Simulation summary

V4ScSi3 (Amm2); r2SCAN (remark: metallic, and in good metals electrons carry most of the heat); Pugh's ratio B/G 1.34; longitudinal acoustic velocity 7.42 km s⁻¹; transverse elastic wave velocity vt 4.53 km s⁻¹; average speed of sound 5.01 km s⁻¹; T_Debye 614 K; minimum lattice thermal conductivity κ_min 1.6 W/m·K